Calculated properties

* Pd₈YCaB₂ (No. 191): DFT-r2SCAN ΔE_hull 43 meV atom⁻¹, cohesion energy 4.89 eV atom⁻¹, electronic density of states at the Fermi level N(E_F) 0.25 per eV per atom, bare Sommerfeld coefficient 7.1 mJ/(mol K²), crystallographic density D_x 8.73 g cm⁻³
* La8RuIrPd2 (P2/m): DFT-r2SCAN ΔE_hull 65 meV atom⁻¹, cohesion energy 4.91 eV atom⁻¹, electronic density of states at the Fermi level N(E_F) 0.83 per eV per atom, bare Sommerfeld coefficient 23.6 mJ/(mol K²), crystallographic density D_x 6.90 g cm⁻³, energy of formation including the spin-orbit interaction -0.485 eV atom⁻¹
* Au₃PtPd₂ (No. 2): DFT-r2SCAN ΔE_hull 32 meV atom⁻¹, cohesion energy 4.08 eV atom⁻¹, electronic density of states at the Fermi level N(E_F) 0.58 per eV per atom, bare Sommerfeld coefficient 8.16 mJ/(mol K²), crystallographic density D_x 17.04 g cm⁻³, energy of formation including the spin-orbit interaction -0.068 eV atom⁻¹
* GaPd₈Nb₂ (No. 71): DFT-r2SCAN ΔE_hull 85 meV atom⁻¹, cohesion energy 4.82 eV atom⁻¹, electronic density of states at the Fermi level N(E_F) 0.42 per eV per atom, bare Sommerfeld coefficient 10.9 mJ/(mol K²), crystallographic density D_x 10.7 g cm⁻³
* AuAg₈F₆ (No. 147): DFT-r2SCAN ΔE_hull 107 meV atom⁻¹, cohesion energy 2.97 eV atom⁻¹, electronic density of states at the Fermi level N(E_F) 0.11 per eV per atom, bare Sommerfeld coefficient 3.9 mJ/(mol K²), crystallographic density D_x 8.38 g cm⁻³, energy of formation including the spin-orbit interaction -0.852 eV atom⁻¹
* CuY₆Te₅ (No. 12): r2SCAN+rVV10 ΔE_hull 0.0 meV atom⁻¹, cohesion energy 4.94 eV atom⁻¹, electronic density of states at the Fermi level N(E_F) 0.29 per eV per atom, bare Sommerfeld coefficient 8.2 mJ/(mol K²), crystallographic density D_x 6.01 g cm⁻³, energy of formation including the spin-orbit interaction -1.375 eV atom⁻¹
* Ni₃Te₂ (No. 72): DFT-r2SCAN ΔE_hull 67 meV atom⁻¹, cohesion energy 3.79 eV atom⁻¹, electronic density of states at the Fermi level N(E_F) 0.67 per eV per atom, bare Sommerfeld coefficient 7.90 mJ/(mol K²), crystallographic density D_x 8.69 g cm⁻³, energy of formation including the spin-orbit interaction -0.085 eV atom⁻¹
* Zr3CuGa3 (C2/m): DFT-r2SCAN ΔE_hull 13 meV atom⁻¹, cohesion energy 4.83 eV atom⁻¹, electronic density of states at the Fermi level N(E_F) 0.53 per eV per atom, bare Sommerfeld coefficient 8.75 mJ/(mol K²), crystallographic density D_x 7.19 g cm⁻³
* AgPd₂NiSc₄ (No. 166): DFT-r2SCAN ΔE_hull 15 meV atom⁻¹, cohesion energy 4.60 eV atom⁻¹, electronic density of states at the Fermi level N(E_F) 0.66 per eV per atom, bare Sommerfeld coefficient 12.40 mJ/(mol K²), crystallographic density D_x 6.51 g cm⁻³
* AlCu₂Ni₆ (No. 136): DFT-r2SCAN ΔE_hull 63 meV atom⁻¹, cohesion energy 4.49 eV atom⁻¹, electronic density of states at the Fermi level N(E_F) 0.84 per eV per atom, bare Sommerfeld coefficient 17.73 mJ/(mol K²), crystallographic density D_x 8.58 g cm⁻³
* Rh₃RuLa₂P₄ (No. 115): DFT-r2SCAN ΔE_hull 5 meV atom⁻¹, cohesion energy 5.61 eV atom⁻¹, electronic density of states at the Fermi level N(E_F) 0.42 per eV per atom, bare Sommerfeld coefficient 9.9 mJ/(mol K²), crystallographic density D_x 7.97 g cm⁻³
* GaTaMn₂ (No. 123): DFT-r2SCAN ΔE_hull 62 meV atom⁻¹, cohesion energy 4.47 eV atom⁻¹, electronic density of states at the Fermi level N(E_F) 0.58 per eV per atom, bare Sommerfeld coefficient 5.52 mJ/(mol K²), crystallographic density D_x 10.16 g cm⁻³, energy of formation including the spin-orbit interaction -0.159 eV atom⁻¹
* AgNiZr₄ (No. 124): DFT-r2SCAN ΔE_hull 60 meV atom⁻¹, cohesion energy 5.19 eV atom⁻¹, electronic density of states at the Fermi level N(E_F) 1.04 per eV per atom, bare Sommerfeld coefficient 14.76 mJ/(mol K²), crystallographic density D_x 7.41 g cm⁻³
* Ag₂Pd₃Mn (No. 65): DFT-r2SCAN ΔE_hull 22 meV atom⁻¹, cohesion energy 3.79 eV atom⁻¹, electronic density of states at the Fermi level N(E_F) 0.20 per eV per atom, bare Sommerfeld coefficient 2.82 mJ/(mol K²), crystallographic density D_x 10.43 g cm⁻³
* Sn₂ZnY₃ (No. 62): DFT-r2SCAN ΔE_hull 37 meV atom⁻¹, cohesion energy 4.14 eV atom⁻¹, electronic density of states at the Fermi level N(E_F) 0.51 per eV per atom, bare Sommerfeld coefficient 7.20 mJ/(mol K²), crystallographic density D_x 5.98 g cm⁻³, energy of formation including the spin-orbit interaction -0.746 eV atom⁻¹
* Ti10AlSb5 (I422): DFT-r2SCAN ΔE_hull 0.0 meV atom⁻¹, cohesion energy 4.52 eV atom⁻¹, electronic density of states at the Fermi level N(E_F) 0.90 per eV per atom, bare Sommerfeld coefficient 33.9 mJ/(mol K²), crystallographic density D_x 6.37 g cm⁻³, energy of formation including the spin-orbit interaction -0.575 eV atom⁻¹
* Sn5As4Se (C2/m): DFT-r2SCAN ΔE_hull 50 meV atom⁻¹, cohesion energy 3.13 eV atom⁻¹, electronic density of states at the Fermi level N(E_F) 0.44 per eV per atom, bare Sommerfeld coefficient 10.3 mJ/(mol K²), crystallographic density D_x 6.64 g cm⁻³, energy of formation including the spin-orbit interaction -0.096 eV atom⁻¹
* GaAu₂NiO₄ (No. 164): r2SCAN+U ΔE_hull 3 meV atom⁻¹, electronic density of states at the Fermi level N(E_F) 0.33 per eV per atom, bare Sommerfeld coefficient 6.24 mJ/(mol K²), crystallographic density D_x 10.32 g cm⁻³, energy of formation including the spin-orbit interaction -1.093 eV atom⁻¹
* ZnRh₂Ni (No. 119): DFT-r2SCAN ΔE_hull 66 meV atom⁻¹, cohesion energy 4.40 eV atom⁻¹, electronic density of states at the Fermi level N(E_F) 0.87 per eV per atom, bare Sommerfeld coefficient 8.20 mJ/(mol K²), crystallographic density D_x 10.71 g cm⁻³
* Bi₄Ni (No. 125): r2SCAN+rVV10 ΔE_hull 98 meV atom⁻¹, cohesion energy 2.92 eV atom⁻¹, electronic density of states at the Fermi level N(E_F) 0.49 per eV per atom, bare Sommerfeld coefficient 5.75 mJ/(mol K²), crystallographic density D_x 11.1 g cm⁻³, energy of formation including the spin-orbit interaction 0.134 eV atom⁻¹
* Fe₂V₆Ti (No. 12): DFT-r2SCAN ΔE_hull 31 meV atom⁻¹, cohesion energy 4.73 eV atom⁻¹, electronic density of states at the Fermi level N(E_F) 0.78 per eV per atom, bare Sommerfeld coefficient 16.47 mJ/(mol K²), crystallographic density D_x 6.65 g cm⁻³
* Au₉Mg₃Y₂ (No. 21): DFT-r2SCAN ΔE_hull 20 meV atom⁻¹, cohesion energy 3.83 eV atom⁻¹, electronic density of states at the Fermi level N(E_F) 0.39 per eV per atom, bare Sommerfeld coefficient 13.0 mJ/(mol K²), crystallographic density D_x 12.54 g cm⁻³, energy of formation including the spin-orbit interaction -0.691 eV atom⁻¹
* FeMn₃N (No. 221): DFT-r2SCAN ΔE_hull 50 meV atom⁻¹, cohesion energy 4.08 eV atom⁻¹, electronic density of states at the Fermi level N(E_F) 0.34 per eV per atom, bare Sommerfeld coefficient 4.00 mJ/(mol K²), crystallographic density D_x 6.50 g cm⁻³
* Zr2Pt2Bi (P4/mbm): DFT-r2SCAN ΔE_hull 106 meV atom⁻¹, cohesion energy 5.86 eV atom⁻¹, electronic density of states at the Fermi level N(E_F) 0.54 per eV per atom, bare Sommerfeld coefficient 6.35 mJ/(mol K²), crystallographic density D_x 12.69 g cm⁻³, energy of formation including the spin-orbit interaction -0.814 eV atom⁻¹
* Sn₂Cu₂La (No. 129): DFT-r2SCAN ΔE_hull 0.0 meV atom⁻¹, cohesion energy 4.15 eV atom⁻¹, electronic density of states at the Fermi level N(E_F) 0.36 per eV per atom, bare Sommerfeld coefficient 4.25 mJ/(mol K²), crystallographic density D_x 7.78 g cm⁻³, energy of formation including the spin-orbit interaction -0.501 eV atom⁻¹
* Zn₁₁NiLa (No. 12): DFT-r2SCAN ΔE_hull 63 meV atom⁻¹, cohesion energy 2.15 eV atom⁻¹, electronic density of states at the Fermi level N(E_F) 0.35 per eV per atom, bare Sommerfeld coefficient 10.7 mJ/(mol K²), crystallographic density D_x 7.64 g cm⁻³
* Rh₃Ni₇ (No. 12): DFT-r2SCAN ΔE_hull 16 meV atom⁻¹, cohesion energy 4.88 eV atom⁻¹, electronic density of states at the Fermi level N(E_F) 1.08 per eV per atom, bare Sommerfeld coefficient 25.6 mJ/(mol K²), crystallographic density D_x 10.19 g cm⁻³
* PdCuZnIn (F-43m): DFT-r2SCAN ΔE_hull 94 meV atom⁻¹, cohesion energy 3.24 eV atom⁻¹, electronic density of states at the Fermi level N(E_F) 0.26 per eV per atom, bare Sommerfeld coefficient 2.48 mJ/(mol K²), crystallographic density D_x 9.56 g cm⁻³
* SrRh2As2 (I4/mmm): DFT-r2SCAN ΔE_hull 8 meV atom⁻¹, cohesion energy 4.57 eV atom⁻¹, electronic density of states at the Fermi level N(E_F) 0.60 per eV per atom, bare Sommerfeld coefficient 7.00 mJ/(mol K²), crystallographic density D_x 7.38 g cm⁻³
* Sr2Rh4Ga3Sn (P-4m2): DFT-r2SCAN ΔE_hull 49 meV atom⁻¹, cohesion energy 4.41 eV atom⁻¹, electronic density of states at the Fermi level N(E_F) 0.50 per eV per atom, bare Sommerfeld coefficient 11.8 mJ/(mol K²), crystallographic density D_x 7.68 g cm⁻³, energy of formation including the spin-orbit interaction -0.695 eV atom⁻¹
* Zn₃Rh₉Y₃Si₂ (No. 189): DFT-r2SCAN ΔE_hull 5 meV atom⁻¹, cohesion energy 5.23 eV atom⁻¹, electronic density of states at the Fermi level N(E_F) 0.35 per eV per atom, bare Sommerfeld coefficient 13.9 mJ/(mol K²), crystallographic density D_x 9.03 g cm⁻³
* Ir₁₉La₅P₁₂ (No. 189): DFT-r2SCAN ΔE_hull 42 meV atom⁻¹, cohesion energy 6.28 eV atom⁻¹, electronic density of states at the Fermi level N(E_F) 0.40 per eV per atom, bare Sommerfeld coefficient 33.8 mJ/(mol K²), crystallographic density D_x 13.76 g cm⁻³, energy of formation including the spin-orbit interaction -0.826 eV atom⁻¹